Calculated properties

1. MgS (F-43m): r2SCAN cell volume V 181.4 Å³, number of formula units Z 4, volume per atom 22.68 Å³
2. Ga3NPSb (P3m1): r2SCAN volume of the conventional unit cell (Z = 1) 118.6 Å³